DFT results

r2SCAN run on IrInGe [Pnma] finished: CIELAB lightness L* = 75, CIE 1976 a* coordinate = -2, b* value = 2, colour coordinate C* (CIELAB) = 3